Calculated properties

Calculations on Sc5Pd4Si6 in Immm with DFT (r2SCAN) yield a magnetic moment per atom of 0.00 μB/atom.
With DFT (r2SCAN), we obtain for monoclinic Zr4CoCuP2 in Pm a magnetic moment per atom of 0.00 μB/atom.
Calculations on triclinic V2Se3(001) in P-1 (7.8 Å thin film) with DFT (PBEsol) (remark: not the ground state) yield a magnetic moment per atom of 0.21 μB/atom.
Calculations on rhombohedral Na4MnCr3Se8 in R-3m with DFT (r2SCAN) yield a magnetic moment per atom of 0.81 μB/atom.
Calculations on triclinic BeCd7PbSi7As12P4 in P1 with B3LYP yield a magnetic moment per atom of 0.00 μB/atom.
With DFT (r2SCAN), we obtain for monoclinic Fe2Ni6Rh in C2/m a magnetic moment per atom of 1.25 μB/atom.
Calculations on orthorhombic MgSeO4 (magnesium selenate) in Cmcm with DFT (r2SCAN) yield a magnetic moment per atom of 0.00 μB/atom.
Calculations on orthorhombic ordered MnP0.5As0.5(010) in Pmn21 (10.6 Å thin film) with DFT (r2SCAN) yield a magnetic moment per atom of 1.24 μB/atom.
With PBEsol+SOC, we obtain for hexagonal CePdAs in P63/mmc a magnetic moment per atom of 0.32 μB/atom.
With DFT (r2SCAN), we obtain for orthorhombic VCu5 in Cmmm (lattice parameters set to VNi5 values) a magnetic moment per atom of 0.40 μB/atom.
Calculations on Fe5Pt4Ni in Pmmm with DFT (PBEsol) yield a magnetic moment per atom of 1.63 μB/atom.
With r2SCANh, we obtain for trigonal K2TeO3 (potassium tellurate(IV)) in P-3 a magnetic moment per atom of 0.00 μB/atom.
With DFT (r2SCAN), we obtain for Cu3NiSe4 in I-42m a magnetic moment per atom of 0.00 μB/atom.
With DFT (r2SCAN), we obtain for tetragonal ScNi2Pt in P4/mmm a magnetic moment per atom of 0.17 μB/atom.
With DFT (r2SCAN), we obtain for rhombohedral Li2Ba2TcO6 in R-3m a magnetic moment per atom of 0.09 μB/atom.
With r2SCAN+rVV10, we obtain for triclinic Rb2NpCl8 in P-1 a magnetic moment per atom of 0.27 μB/atom.